DFT results

Calculations on Ag2AlSc (space group Fm-3m) with DFT (r2SCAN) yield a cell volume V (16 atoms) of 282.2 Å³.

Calculations on Au4InLa (space group F-43m) with hybrid DFT (HSE06) yield a cell volume V of 509.2 Å³ and a number of atoms in the cell of 24.

With PET-OMat-S (machine-learned potential), we obtain for CoNiSi2 (space group P4/mmm) a cell volume V (4 atoms) of 43.78 Å³ and a volume per atom of 10.95 Å³.

Calculations on GeO10Zr4 (space group Immm) with SevenNet-l3i5 (machine-learned potential) yield a cell volume V of 329.9 Å³, a number of formula units Z of 2 and a volume per atom of 11.00 Å³.

With DFT (r2SCAN), we obtain for BaF3Fr (space group R3c) a cell volume V (hexagonal axes) of 761.3 Å³, a number of atoms in the cell of 30 and a volume per atom of 25.38 Å³.

Calculations on Al10As4S9 (space group P63) with r2SCAN+rVV10 yield a cell volume V of 1032 Å³ and a number of atoms in the cell of 46.

Calculations on HfO8Zr3 (space group P-4m2) with r2SCAN+rVV10 yield a cell volume V of 133.4 Å³ and a number of formula units Z of 1.

With vdW-DF2, we obtain for δ′-niobium nitride a cell volume V (Z = 2) of 46.17 Å³.

With MACE-MPA-0 (machine-learned potential), we obtain for HfNiSi4Zr2 (space group Pm) a cell volume V of 130.5 Å³, a number of formula units Z of 1 and a volume per atom of 16.31 Å³.

With DFT-LDA, we obtain for GeSe (space group P63/mmc) a cell volume V (4 atoms) of 84.97 Å³.

Calculations on Ag2Bi2Sr (space group P4/nmm) with DFT (PBEsol) yield a cell volume V of 274.2 Å³, a number of atoms in the cell of 10 and a volume per atom of 27.42 Å³.

With DFT (r2SCAN), we obtain for BCo2GdNi2 (space group Cmmm) a cell volume V of 298.8 Å³ and a number of atoms in the cell of 24.

With DFT (PBEsol), we obtain for FePdSi2Y (space group I-4m2) a cell volume V (Z = 2) of 154.4 Å³ and a volume per atom of 15.44 Å³.

With DFT (r2SCAN), we obtain for Pd3Si5Zr (space group Imm2) a cell volume V of 306.8 Å³ and a number of atoms in the cell of 18.

Calculations on BaCd3Te4 (space group Cmmm) with DFT (PBEsol) yield a cell volume V of 489.7 Å³ and a number of formula units Z of 2.

With SG4, we obtain for Ti3Mo2Rh (space group P4/mmm) a cell volume V of 90.05 Å³ and a number of atoms in the cell of 6.

With DFT (PBEsol), we obtain for In2AlGa5P6Sb2 (space group Pm) a cell volume V of 376.3 Å³, a number of formula units Z of 1 and a volume per atom of 23.52 Å³.

With DFT (r2SCAN), we obtain for NbPt6Cu (space group P4/mmm) a cell volume V of 120.2 Å³ and a number of formula units Z of 1.

Calculations on In2N2Zr (space group P-3m1) with DFT (r2SCAN) yield a cell volume V (5 atoms) of 94.55 Å³.

With DFT (r2SCAN), we obtain for Ti4WZn3 (space group P4/mmm) a cell volume V (Z = 1) of 124.3 Å³.

With hybrid DFT (HSE06), we obtain for InNb2Sn3 (space group Fdd2) a cell volume V (Z = 8) of 1086 Å³.

Calculations on PrRhS3 (space group R-3) with DFT (r2SCAN) yield a cell volume V (hexagonal axes, Z = 6) of 661.2 Å³.

With BLYP, we obtain for Ag4CuNiSn2 (space group Pm) (remark: doubtful: it relaxed to a cell whose proportions differ from the given one's by over 8%) a cell volume V of 155.3 Å³ and a number of formula units Z of 1.

Calculations on Fe8TaZr3 (space group R3m) with DFT (r2SCAN) yield a cell volume V (hexagonal axes) of 522.4 Å³ and a number of formula units Z of 3.

With N12, we obtain for rock-salt tantalum carbide (space group Fm-3m) a cell volume V (8 atoms) of 85.73 Å³ and a volume per atom of 10.72 Å³.

With PET-OMat-S (machine-learned potential), we obtain for Ge6SSe2Te3 (space group C2/m) a cell volume V of 587.2 Å³ and a number of atoms in the cell of 24.

Calculations on O4Pb2Ti (space group P4_2/mbc) with DFT (r2SCAN) yield a cell volume V of 455.0 Å³ and a number of atoms in the cell of 28.

Calculations on BiInSn (space group I4mm) with DFT (PBEsol) yield a cell volume V (Z = 2) of 165.5 Å³.

Calculations on HfN2Zr (space group P-6m2) with DFT (PBEsol) yield a cell volume V of 46.36 Å³, a number of formula units Z of 1 and a volume per atom of 11.59 Å³.

Calculations on LiFeBr4 (space group I-4) with hybrid DFT (HSE06) yield a cell volume V of 419.5 Å³ and a number of atoms in the cell of 12.

Calculations on Al2AsP (space group R3m) with GFN1-xTB (tight binding) yield a cell volume V (hexagonal axes) of 257.4 Å³ and a number of atoms in the cell of 12.

With DFT (PBE), we obtain for CN2Nb4Ta2 (space group C2) a cell volume V (Z = 2) of 245.8 Å³ and a volume per atom of 13.66 Å³.